DFT results

[r²SCAN] Cu2ZnSn0.75Ge0.25S4 in Pmn21, random alloy: V/N = 19.5 Å^3/atom
[r²SCAN] BaPb3Cu4Te8 in I4mm: V/N = 29.9 Å^3/atom